Computed values

| compound | space group | functional | electronic contribution to the dielectric constant | optical refractive index | birefringence δ | sub-bandgap reflectance | electronic polarisability [Å³ per formula unit] |
|---|---|---|---|---|---|---|---|
| Zr₂ON₂ | P1, triclinic | HSE | 6.46 | 2.54 | 0.041 | 0.189 | 10.1 |